1. Mo3PdN in Cmmm, no. 65: r2SCAN (remark: metallic, and in good metals electrons carry most of the heat) Pugh ratio (K/G) 2.18, longitudinal acoustic velocity 6.71 km s⁻¹, vt 3.58 km s⁻¹, mean acoustic wave velocity 4.00 km s⁻¹, Debye temperature TD 500 K, minimum lattice thermal conductivity 1.4 W/m-K
2. NiRu2B2 in P4/mbm, no. 127: r2SCAN (remark: metallic, and in good metals electrons carry most of the heat) Pugh ratio (K/G) 2.35, longitudinal acoustic velocity 7.29 km s⁻¹, vt 3.80 km s⁻¹, mean acoustic wave velocity 4.25 km s⁻¹, Debye temperature TD 595 K, minimum lattice thermal conductivity 1.8 W/m-K
3. Tl7Sb2 in Im-3m: r2SCAN+rVV10 (remark: metallic, and in good metals electrons carry most of the heat) Pugh ratio (K/G) 3.35, longitudinal acoustic velocity 2.08 km s⁻¹, vt 0.96 km s⁻¹, mean acoustic wave velocity 1.08 km s⁻¹, Debye temperature TD 104 K, minimum lattice thermal conductivity 0.23 W/m-K
4. CoIr8 in I4/mmm, no. 139: r2SCAN (remark: metallic, and in good metals electrons carry most of the heat) Pugh ratio (K/G) 1.64, longitudinal acoustic velocity 5.47 km s⁻¹, vt 3.18 km s⁻¹, mean acoustic wave velocity 3.52 km s⁻¹, Debye temperature TD 436 K, minimum lattice thermal conductivity 1.1 W/m-K
5. TiIr2 in C2/m: r2SCAN (remark: metallic, and in good metals electrons carry most of the heat) Pugh ratio (K/G) 1.83, longitudinal acoustic velocity 5.50 km s⁻¹, vt 3.09 km s⁻¹, mean acoustic wave velocity 3.44 km s⁻¹, Debye temperature TD 420 K, minimum lattice thermal conductivity 1.1 W/m-K
6. MgRu4Si3 in P4/mmm, no. 123: r2SCAN (remark: metallic, and in good metals electrons carry most of the heat) Pugh ratio (K/G) 1.94, longitudinal acoustic velocity 6.99 km s⁻¹, vt 3.86 km s⁻¹, mean acoustic wave velocity 4.30 km s⁻¹, Debye temperature TD 549 K, minimum lattice thermal conductivity 1.5 W/m-K
7. β′-MoO3: r2SCAN Pugh ratio (K/G) 0.80, longitudinal acoustic velocity 4.50 km s⁻¹, vt 3.08 km s⁻¹, mean acoustic wave velocity 3.35 km s⁻¹, Debye temperature TD 420 K, minimum lattice thermal conductivity 1.1 W/m-K [lab value: MoO3 (Pnma): Debye temperature = 340 K (calorimetric, specific heat)]
8. CrFe2SnC in C2/m, no. 12: r2SCAN (remark: metallic, and in good metals electrons carry most of the heat) Pugh ratio (K/G) 1.64, longitudinal acoustic velocity 5.49 km s⁻¹, vt 3.18 km s⁻¹, mean acoustic wave velocity 3.53 km s⁻¹, Debye temperature TD 450 K, minimum lattice thermal conductivity 1.2 W/m-K
9. ScTi2AlN in P4/mmm, no. 123: r2SCAN (remark: metallic, and in good metals electrons carry most of the heat) Pugh ratio (K/G) 2.15, longitudinal acoustic velocity 7.74 km s⁻¹, vt 4.14 km s⁻¹, mean acoustic wave velocity 4.63 km s⁻¹, Debye temperature TD 560 K, minimum lattice thermal conductivity 1.5 W/m-K
10. AgRu2(P2O7)2 in P-1, no. 2: r2SCAN Pugh ratio (K/G) 2.19, longitudinal acoustic velocity 5.36 km s⁻¹, vt 2.86 km s⁻¹, mean acoustic wave velocity 3.19 km s⁻¹, Debye temperature TD 412 K, minimum lattice thermal conductivity 1.2 W/m-K
11. UCl3·6H2O in P2/c, no. 13: r2SCAN+rVV10 Pugh ratio (K/G) 2.74, longitudinal acoustic velocity 3.55 km s⁻¹, vt 1.76 km s⁻¹, mean acoustic wave velocity 1.98 km s⁻¹, Debye temperature TD 261 K, minimum lattice thermal conductivity 0.78 W/m-K
12. Cs3Ru2Cl9 in P63/mmc: r2SCAN+rVV10 Pugh ratio (K/G) 1.69, longitudinal acoustic velocity 2.78 km s⁻¹, vt 1.60 km s⁻¹, mean acoustic wave velocity 1.77 km s⁻¹, Debye temperature TD 175 K, minimum lattice thermal conductivity 0.36 W/m-K
13. TaZn2Al in P4/mmm: r2SCAN (remark: metallic, and in good metals electrons carry most of the heat) Pugh ratio (K/G) 1.53, longitudinal acoustic velocity 5.36 km s⁻¹, vt 3.17 km s⁻¹, mean acoustic wave velocity 3.51 km s⁻¹, Debye temperature TD 425 K, minimum lattice thermal conductivity 1.1 W/m-K
14. C12H10Cu3N36O2 in P-1, no. 2: r2SCAN+rVV10 Pugh ratio (K/G) 2.19, longitudinal acoustic velocity 5.30 km s⁻¹, vt 2.83 km s⁻¹, mean acoustic wave velocity 3.16 km s⁻¹, Debye temperature TD 440 K, minimum lattice thermal conductivity 1.3 W/m-K
15. Y3CoIn3Ge2 in P-62m: r2SCAN (remark: metallic, and in good metals electrons carry most of the heat) Pugh ratio (K/G) 1.41, longitudinal acoustic velocity 4.76 km s⁻¹, vt 2.88 km s⁻¹, mean acoustic wave velocity 3.18 km s⁻¹, Debye temperature TD 340 K, minimum lattice thermal conductivity 0.76 W/m-K
16. Ta5Mo4Fe in P4/mmm, no. 123: r2SCAN (remark: metallic, and in good metals electrons carry most of the heat) Pugh ratio (K/G) 2.84, longitudinal acoustic velocity 4.98 km s⁻¹, vt 2.44 km s⁻¹, mean acoustic wave velocity 2.74 km s⁻¹, Debye temperature TD 322 K, minimum lattice thermal conductivity 0.85 W/m-K
17. Y2GaSi in P2_1/m, no. 11: r2SCAN (remark: metallic, and in good metals electrons carry most of the heat) Pugh ratio (K/G) 1.33, longitudinal acoustic velocity 5.73 km s⁻¹, vt 3.51 km s⁻¹, mean acoustic wave velocity 3.88 km s⁻¹, Debye temperature TD 407 K, minimum lattice thermal conductivity 0.88 W/m-K
18. Y2SbP in R-3m: r2SCAN+rVV10 (remark: metallic, and in good metals electrons carry most of the heat) Pugh ratio (K/G) 1.56, longitudinal acoustic velocity 5.21 km s⁻¹, vt 3.07 km s⁻¹, mean acoustic wave velocity 3.40 km s⁻¹, Debye temperature TD 342 K, minimum lattice thermal conductivity 0.72 W/m-K
19. La4Cu3Ag in Pmm2: r2SCAN (remark: metallic, and in good metals electrons carry most of the heat) Pugh ratio (K/G) 4.73, longitudinal acoustic velocity 3.03 km s⁻¹, vt 1.23 km s⁻¹, mean acoustic wave velocity 1.39 km s⁻¹, Debye temperature TD 140 K, minimum lattice thermal conductivity 0.35 W/m-K
20. CaRhAlSi2 in I-4m2, no. 119: r2SCAN (remark: metallic, and in good metals electrons carry most of the heat) Pugh ratio (K/G) 1.73, longitudinal acoustic velocity 6.75 km s⁻¹, vt 3.85 km s⁻¹, mean acoustic wave velocity 4.28 km s⁻¹, Debye temperature TD 496 K, minimum lattice thermal conductivity 1.2 W/m-K
21. CaTi2Ir3 in P4/mmm: r2SCAN (remark: metallic, and in good metals electrons carry most of the heat) Pugh ratio (K/G) 2.02, longitudinal acoustic velocity 4.64 km s⁻¹, vt 2.53 km s⁻¹, mean acoustic wave velocity 2.83 km s⁻¹, Debye temperature TD 330 K, minimum lattice thermal conductivity 0.83 W/m-K
22. Ti8C3O3N in R-3m, no. 166: r2SCAN (remark: metallic, and in good metals electrons carry most of the heat) Pugh ratio (K/G) 1.74, longitudinal acoustic velocity 8.78 km s⁻¹, vt 5.00 km s⁻¹, mean acoustic wave velocity 5.56 km s⁻¹, Debye temperature TD 757 K, minimum lattice thermal conductivity 2.2 W/m-K
23. Tb4N2Se3 in C2/m, no. 12: r2SCAN Pugh ratio (K/G) 1.82, longitudinal acoustic velocity 4.24 km s⁻¹, vt 2.39 km s⁻¹, mean acoustic wave velocity 2.66 km s⁻¹, Debye temperature TD 278 K, minimum lattice thermal conductivity 0.62 W/m-K
24. SrLa5Zn6 in Cmmm: r2SCAN (remark: metallic, and in good metals electrons carry most of the heat) Pugh ratio (K/G) 1.83, longitudinal acoustic velocity 3.60 km s⁻¹, vt 2.03 km s⁻¹, mean acoustic wave velocity 2.25 km s⁻¹, Debye temperature TD 224 K, minimum lattice thermal conductivity 0.47 W/m-K
25. Ca2RhPdN in P4/mmm, no. 123: r2SCAN (remark: metallic, and in good metals electrons carry most of the heat) Pugh ratio (K/G) 2.48, longitudinal acoustic velocity 4.96 km s⁻¹, vt 2.54 km s⁻¹, mean acoustic wave velocity 2.84 km s⁻¹, Debye temperature TD 320 K, minimum lattice thermal conductivity 0.80 W/m-K
26. CaCuP4O12 in C2/c, no. 15: r2SCAN Pugh ratio (K/G) 2.08, longitudinal acoustic velocity 4.59 km s⁻¹, vt 2.48 km s⁻¹, mean acoustic wave velocity 2.77 km s⁻¹, Debye temperature TD 354 K, minimum lattice thermal conductivity 0.98 W/m-K
27. V2Fe5 in I4/mmm, no. 139: r2SCAN (remark: metallic, and in good metals electrons carry most of the heat) Pugh ratio (K/G) 1.90, longitudinal acoustic velocity 5.97 km s⁻¹, vt 3.32 km s⁻¹, mean acoustic wave velocity 3.70 km s⁻¹, Debye temperature TD 479 K, minimum lattice thermal conductivity 1.3 W/m-K
28. ZnInGa5 in P4/mmm: r2SCAN (remark: metallic, and in good metals electrons carry most of the heat) Pugh ratio (K/G) 6.18, longitudinal acoustic velocity 3.16 km s⁻¹, vt 1.15 km s⁻¹, mean acoustic wave velocity 1.31 km s⁻¹, Debye temperature TD 145 K, minimum lattice thermal conductivity 0.42 W/m-K
29. Li4Be3(PO4)3Br in P-43n: r2SCAN Pugh ratio (K/G) 1.57, longitudinal acoustic velocity 7.15 km s⁻¹, vt 4.20 km s⁻¹, mean acoustic wave velocity 4.65 km s⁻¹, Debye temperature TD 615 K, minimum lattice thermal conductivity 1.7 W/m-K
30. La2PdAl10 in I4/mmm, no. 139: r2SCAN (remark: metallic, and in good metals electrons carry most of the heat) Pugh ratio (K/G) 1.70, longitudinal acoustic velocity 5.92 km s⁻¹, vt 3.40 km s⁻¹, mean acoustic wave velocity 3.78 km s⁻¹, Debye temperature TD 413 K, minimum lattice thermal conductivity 0.95 W/m-K
31. Ta3Rh2Pt3 in Immm, no. 71: r2SCAN (remark: metallic, and in good metals electrons carry most of the heat) Pugh ratio (K/G) 2.33, longitudinal acoustic velocity 4.83 km s⁻¹, vt 2.52 km s⁻¹, mean acoustic wave velocity 2.82 km s⁻¹, Debye temperature TD 336 K, minimum lattice thermal conductivity 0.88 W/m-K
32. half-Heusler DyNiBi: r2SCAN Pugh ratio (K/G) 1.61, longitudinal acoustic velocity 3.91 km s⁻¹, vt 2.28 km s⁻¹, mean acoustic wave velocity 2.53 km s⁻¹, Debye temperature TD 269 K, minimum lattice thermal conductivity 0.60 W/m-K